Simulation summary

Calculations on Ca2CuAu3Ge4 (space group No. 115) with r2SCAN yield a states at Fermi level with spin-orbit coupling of 0.34 per eV per atom.

With GW (G₀W₀@r2SCAN), we obtain for Ca2PN3 (space group No. 64) a theoretical band gap of 4.59 eV.

With r2SCAN+SOC, we obtain for holes in cinnabar-type HgSe (space group P3221) (remark: The undoped crystal's own electrons and holes change the coefficient by 10 μV/K or more up to 10¹⁸ per cm³ at 900 K, and the second set's often at heavier doping and lower temperature too. Those values hang on the gap, and on giving electrons and holes the same relaxation time. r2SCAN usually makes a gap too narrow. HSE06 gives these bands a gap of 1.40 eV) a Seebeck coefficient at 900 K (doping 1e+18 per cm³) of 511 μV/K, a Seebeck coefficient at 900 K (doping 1e+19 per cm³) of 546 μV/K, a Seebeck coefficient at 900 K (doping 1e+20 per cm³) of 352 μV/K and a Seebeck coefficient at 900 K (doping 1e+21 per cm³) of 162 μV/K.

With PBEsol, we obtain for CsLi2Sb (space group No. 166) a lowest optical phonon at the zone centre (negative if imaginary) of 33.80 cm⁻¹.

Calculations on Pb2SeTe (space group P4/nmm) (+2.4% biaxial strain in the (001) plane) with PBEsol yield a lowest optical phonon at the zone centre (negative if imaginary) of -50.85 cm⁻¹.

Calculations on Zr3Zn4Ga2 (space group No. 12) with r2SCAN yield a theoretical band gap of 0.00 eV.

Calculations on Ba2Sr3(BO3)3Cl (space group No. 20) with r2SCAN yield an electronic permittivity by r2SCAN of 3.01.

Calculations on Pb7CdTi8O24 (space group No. 221) with r2SCAN yield an electronic permittivity by r2SCAN of 7.49.

Calculations on VFeRh2 (space group P4/mmm) with r2SCAN+SOC yield a spin magnetisation of 0.52 T.

Calculations on Ca3CdS4 (space group P4/mmm) with r2SCAN+SOC yield a valence spin splitting of 0.00 meV, a valence spin splitting coefficient α of 0.00 eV Å, a conduction spin splitting of 0.00 meV and a conduction spin splitting coefficient α of 0.00 eV Å.

Calculations on RaTcF6 (space group R-3m) with HSE06 yield a theoretical least direct gap of 4.33 eV.

Calculations on Nb substituting for Zr in ZrNi4P2 (space group P42/mnm) (1 in 4) with r2SCAN+SOC (remark: doubtful: the average over energy may be far from the value at the Fermi level itself, and can even change the other way) yield a density of states within about 0.4 eV of the Fermi level of 0.681 states/eV per atom.